Calculated properties

Within LAK, Rb2Cu2TiS4 (P42/mcm) is found to have a unit cell volume of 428.0 Å³ and a number of atoms in the cell of 18.
ordered Mg$_{0.25}$Zn$_{0.5}$Hg$_{0.25}$Se (No. 5) was studied in HSE, where its unit cell volume equals 405.7 Å³ and its number of atoms in the cell equals 16.
Within GGA-PBEsol, Al3As2Sb (Imm2) is found to have a unit cell volume (12 atoms) of 297.6 Å³.
Within LDA, K$_{2}$Mn(SO$_{4}$)$_{2}$·2H$_{2}$O (No. 2) is found to have a unit cell volume of 417.2 Å³, a number of atoms in the cell of 38 and a volume per atom of 10.98 Å³.